Calculated properties

Calculations on UCuCa2S5 (space group Cmc21) with r²SCAN yield a magnitude of the spin contribution to the uranium magnetic moment in the presence of SOC of 1.09 Bohr magnetons.

Calculations on NpMg2CaO6 (space group R3) with r²SCAN+U yield a magnitude of the spin contribution to the neptunium magnetic moment in the presence of SOC of 0.99 Bohr magnetons and a net spin magnetic moment including spin–orbit interaction of 0.95 μB per formula unit.

Calculations on SnMnNa2Se4 (space group I-4) with r²SCAN+rVV10 yield a magnitude of the spin contribution to the manganese magnetic moment in the presence of SOC of 4.26 Bohr magnetons.

Calculations on Zn2AuCo (space group P4/mmm) with r²SCAN yield a magnitude of the spin contribution to the cobalt magnetic moment in the presence of SOC of 1.53 Bohr magnetons.

With r²SCAN+U, we obtain for WCoZn2O6 (space group R3) a magnitude of the spin contribution to the cobalt magnetic moment in the presence of SOC of 2.60 Bohr magnetons.

With r²SCAN+U, we obtain for WRb2F7 (space group Pmn21) a magnitude of the spin contribution to the tungsten magnetic moment in the presence of SOC of 0.46 Bohr magnetons and a net spin magnetic moment including spin–orbit interaction of 0.97 μB per formula unit.

With r²SCAN, we obtain for EuWO4 (space group I41/a) a magnitude of the spin contribution to the europium magnetic moment in the presence of SOC of 6.62 Bohr magnetons and a net spin magnetic moment including spin–orbit interaction of 6.97 μB per formula unit.

Calculations on IrVTi2 (space group P42/mmc) with r²SCAN yield a magnitude of the spin contribution to the titanium magnetic moment in the presence of SOC of 0.28 Bohr magnetons.

With r²SCAN+rVV10, we obtain for ReAg2Cl6 (space group R-3) a magnitude of the spin contribution to the rhenium magnetic moment in the presence of SOC of 1.73 Bohr magnetons.

Calculations on Pt14FeNb (space group P4/mmm) with r²SCAN yield a magnitude of the spin contribution to the iron magnetic moment in the presence of SOC of 3.57 Bohr magnetons.

With r²SCAN, we obtain for Ti2NiTe4 (space group C2/m) a magnitude of the spin contribution to the nickel magnetic moment in the presence of SOC of 0.69 Bohr magnetons, a magnitude of the spin contribution to the titanium magnetic moment in the presence of SOC of 0.48 Bohr magnetons and a net spin magnetic moment including spin–orbit interaction of 0.12 μB per formula unit.

Calculations on MnPt9In2 (space group P4/mmm) with r²SCAN yield a magnitude of the spin contribution to the manganese magnetic moment in the presence of SOC of 4.06 Bohr magnetons and a net spin magnetic moment including spin–orbit interaction of 4.38 μB per formula unit.

With r²SCAN+rVV10, we obtain for Fe2RaSe4 (space group I4/m) a magnitude of the spin contribution to the iron magnetic moment in the presence of SOC of 3.23 Bohr magnetons.

With r²SCAN+rVV10, we obtain for Sn2MnS3 (space group Pnma) a magnitude of the spin contribution to the manganese magnetic moment in the presence of SOC of 4.07 Bohr magnetons.

With r²SCAN, we obtain for AgPt6Fe (space group P4/mmm) a magnitude of the spin contribution to the iron magnetic moment in the presence of SOC of 3.54 Bohr magnetons and a net spin magnetic moment including spin–orbit interaction of 4.67 μB per formula unit.

With r²SCAN, we obtain for AgTi2Hf (space group P4/mmm) a magnitude of the spin contribution to the titanium magnetic moment in the presence of SOC of 0.64 Bohr magnetons.

With r²SCAN, we obtain for UCu2K2S4 (space group C2/m) a magnitude of the spin contribution to the uranium magnetic moment in the presence of SOC of 1.81 Bohr magnetons.

Calculations on Ti6Rh5Au (space group Immm) with r²SCAN yield a magnitude of the spin contribution to the titanium magnetic moment in the presence of SOC of 0.41 Bohr magnetons.

Calculations on MnNbTe2 (space group Cmce) with r²SCAN+rVV10 yield a magnitude of the spin contribution to the manganese magnetic moment in the presence of SOC of 3.46 Bohr magnetons and a magnitude of the spin contribution to the niobium magnetic moment in the presence of SOC of 0.66 Bohr magnetons.

Calculations on IrMnTe4 (space group P2/m) with r²SCAN+rVV10 yield a magnitude of the spin contribution to the manganese magnetic moment in the presence of SOC of 3.69 Bohr magnetons.

Calculations on AuCoNb (space group I4mm) with r²SCAN yield a magnitude of the spin contribution to the cobalt magnetic moment in the presence of SOC of 1.37 Bohr magnetons.

With r²SCAN+U, we obtain for VPuKCl6 (space group P-31c) a magnitude of the spin contribution to the plutonium magnetic moment in the presence of SOC of 4.56 Bohr magnetons and a magnitude of the spin contribution to the vanadium magnetic moment in the presence of SOC of 2.51 Bohr magnetons.

Calculations on (NH4)2ReBr6 (space group Fm-3m) with r²SCAN+rVV10 yield a magnitude of the spin contribution to the rhenium magnetic moment in the presence of SOC of 1.91 Bohr magnetons.

Calculations on Mn2TlK3Br8 (space group P-3m1) with r²SCAN+U+rVV10 yield a magnitude of the spin contribution to the manganese magnetic moment in the presence of SOC of 4.36 Bohr magnetons.